{"compound": "VN(100) [Fm-3m] on top of La(0001) [P63/mmc]", "method": "r2SCAN+rVV10", "work per unit area to separate the interface into two free surfaces [J/m²]": 2.25, "shortest interatomic distance across the interface [Å]": 2.48, "contact potential [eV]": 0.38}
{"compound": "Li2C2N8·2H2O", "space_group": "P-1", "method": "r2SCAN+rVV10 shifted to the HSE06 gap", "static index of refraction (electronic only)": 1.69, "electronic contribution to the dielectric constant": 2.86, "RI at 589 nm": 1.72, "optical anisotropy Δn in the long-wavelength limit": 0.376, "birefringence Δn at 589 nm": 0.409, "V_d": 34}
{"compound": "ordered Mo0.25W0.75O3", "space_group": "Pm", "system": "-0.8% biaxial strain in the (001) plane", "method": "DFT-HSE06", "lowest optical phonon frequency at Γ (imaginary shown as negative) [cm^-1]": -47.22}
{"compound": "Ba4MnTa3O12", "space_group": "Im-3m", "method": "r2SCAN+U", "real part of the relative permittivity at 633 nm": 3.6, "ε″(633 nm)": 0.49}
{"compound": "LaSbTe (001)", "space_group": "P4/nmm", "method": "r2SCAN+rVV10", "E_surf [J/m²]": 0.48}
{"compound": "Cu3SbS4", "space_group": "Pmn21", "system": "electrons", "method": "HSE06+SOC", "thermoelectric power (TEP) at 300 K with doping of 1e+18 per cubic centimetre [μV/K]": -242, "thermoelectric power (TEP) at 300 K with doping of 1e+19 per cubic centimetre [μV/K]": -92, "thermoelectric power (TEP) at 300 K with doping of 1e+20 per cubic centimetre [μV/K]": -64, "thermoelectric power (TEP) at 300 K with doping of 1e+21 per cubic centimetre [μV/K]": -50}
{"compound": "LiCaBr3Cl2", "space_group": "Ima2", "method": "HSEsol", "computed energy band gap [eV]": 2.77}
{"compound": "Pt3AgIn2", "space_group": "P4/mmm", "method": "DFT-r2SCAN", "enthalpy of formation [eV/atom]": -0.34}
{"compound": "YAl7N8", "space_group": "Cm", "system": "aluminum vacancy (VAl), site 4b at 0.35 0.25 0.18", "method": "r2SCAN with HSE06 band edges", "remark": "further charges may be stable", "E_ZPL (hole capture, initial charge -2) [eV]": 2.29, "d_FC (hole capture, initial charge state -2) [eV]": 1.30, "mean phonon energy ħω for hole capture at q = -2 [meV]": 19, "HR factor S, lower limit (h⁺ capture, charge state -2)": 68.0, "classical energy barrier for hole capture by multiphonon emission at charge -2 [eV]": 0.19, "luminescence band maximum for radiative capture of a hole by the defect with charge -2 [eV]": 0.99}
{"compound": "B2 AuMg", "system": "+2.25% biaxial strain in the (001) plane", "method": "WC", "lowest optical phonon frequency at Γ (imaginary shown as negative) [cm^-1]": 204.3}
{"compound": "La2Zr2O5Te2", "space_group": "I4/mmm", "system": "at 6 GPa", "method": "PET-MAD-S 1.6 (machine-learned potential)", "remark": "without LO-TO splitting", "highest phonon wavenumber at q = 0 (without LO–TO splitting) [cm^-1]": 833}
{"compound": "La4SbAs2P", "space_group": "P2/m", "method": "r2SCAN+rVV10", "solar absorptance at zero transmittance [%]": 64, "daylight transmittance of a 10 nm film [%]": 47, "bandwidth of hyperbolic dispersion [eV]": 0.00, "average imaginary part of the interband relative permittivity (800–2500 nm)": 10}
{"compound": "monolayer SnSe2/Au(100)", "method": "r2SCAN+rVV10", "unrelaxed work of adhesion [J/m²]": 0.985, "sheet-to-surface distance [Å]": 2.333, "contact work function [eV]": 5.155, "vacuum level change (sheet-covered minus bare surface) [eV]": -0.115}
{"compound": "ScTi5W2Zn4", "space_group": "I4/mmm", "method": "DFT-r2SCAN", "a [Å]": 4.539, "unit-cell parameter c [Å]": 18.87, "density ρ [g/cm³]": 7.804, "average distance from each atom to its closest neighbor [Å]": 2.734}
{"compound": "Li8Nb2O9", "space_group": "P-1", "method": "DFT-r2SCAN", "C45 [GPa]": -2.3, "C46 [GPa]": 0.3, "C56 [GPa]": 1.5}
{"compound": "Zn3Re4Si5O6N10", "space_group": "Pm", "method": "DFT-PBEsol", "bulk modulus K [GPa]": 266}
{"compound": "Ca2CrRuO6", "space_group": "C2/m", "method": "r2SCAN+U", "hull distance [meV atom⁻¹]": 17, "density ρ [g/cm³]": 4.93}
{"compound": "Ni6SnTe2", "space_group": "I4mm", "method": "DFT-r2SCAN", "total spin magnetic moment with spin-orbit coupling [μB per formula unit]": 0.56}
{"compound": "Ca2Ag4In3", "space_group": "Cmce", "method": "DFT-r2SCAN", "DOS(E_F) [per eV per atom]": 0.39}
{"compound": "Bi2Sn2Se5", "space_group": "P-3m1", "system": "electrons", "method": "HSE06+SOC", "peak τ-scaled power factor σS²/τ at 300 K under the constraint abs(S) ≥ 100 μV K⁻¹ [×10¹⁰ W/(m K² s)]": 1.6, "peak τ-scaled power factor σS²/τ at 600 K under the constraint abs(S) ≥ 100 μV K⁻¹ [×10¹⁰ W/(m K² s)]": 6.1, "peak τ-scaled power factor σS²/τ at 900 K under the constraint abs(S) ≥ 100 μV K⁻¹ [×10¹⁰ W/(m K² s)]": 10}
{"compound": "CoNi2Rh", "space_group": "I-4m2", "method": "DFT-r2SCAN", "magnetization M [μB/atom]": 1.13}
{"compound": "AuGe2Te2", "space_group": "C2/c", "method": "r2SCAN+rVV10", "total DOS at the Fermi energy calculated with SOC [per eV per atom]": 0.30}
{"compound": "maslovite (BiPtTe)", "system": "(110)-oriented surface, Bi termination above BiPt2Te", "method": "r2SCAN+rVV10", "directionally averaged tensile surface stress [N/m]": 1.0}
{"compound": "KBaB5O9", "space_group": "P21/c", "system": "on the r2SCAN structure", "method": "DD-RSH-CAM with spin-orbit coupling", "computed energy band gap [eV]": 9.47}